[r²SCAN] rhombohedral HfTi3WC5 in R3m: volume of the unit cell (hexagonal axes) = 319.5 Å³, number of atoms in the cell = 30
[HSE06] monoclinic Cs2OsO2Br4 in C2/m: volume of the unit cell = 624.3 Å³, number of atoms in the cell = 18
[r²SCAN] Cd5HgS4Se2 in P3m1: unit cell volume = 321.1 Å³, number of atoms in the cell = 12, volume per atom = 26.76 Å³
[GGA-PBEsol] triclinic Mg2B2O5 (magnesium pyroborate) in P-1: cell volume (Z = 2) = 171.5 Å³
[r²SCAN] monoclinic ordered Na0.5Li0.5NO3 in Pc: unit cell volume = 218.0 Å³, number of atoms in the cell = 20
[r2SCAN+U+rVV10] Sr2CoO2Br2 in I4/mmm: unit cell volume (Z = 2) = 271.0 Å³, volume per atom = 19.36 Å³
[r2SCAN+rVV10] orthorhombic BeCd3Se2Te2 in Pmm2: volume of the unit cell (Z = 1) = 225.4 Å³
[GGA-PBEsol] triclinic HfTa2AlC4 in P-1: unit-cell volume (8 atoms) = 88.10 Å³, volume per atom = 11.01 Å³
[r2SCAN+rVV10] monoclinic Rb2ErInBr6 in P21/c: cell volume V = 720.8 Å³, number of formula units Z = 2, volume per atom = 36.04 Å³
[r²SCAN] rhombohedral Fe4CoAl2 in R-3m: cell volume V (hexagonal axes, Z = 3) = 250.7 Å³
[PBE0] KCaF3 in R3c: volume of the unit cell (hexagonal axes) = 511.8 Å³, number of atoms in the cell = 30
[LDA] cubic Cs (cesium) in Fm-3m: conventional cell volume (4 atoms) = 385.5 Å³